[PBE+D3(BJ)] ordered In0.5Ga0.5Se, sheet, 180°-twisted bilayer with Se in the hollow position: interlayer binding energy of the bilayer = 0.297 J/m2
[r²SCAN, from the elastic constants] HfZrN2Se (P-6m2): polycrystalline longitudinal sound velocity = 5.69 km/s, v_t (polycrystal) = 3.05 km/s, Debye temperature (T_D) derived from the elastic tensor = 410 K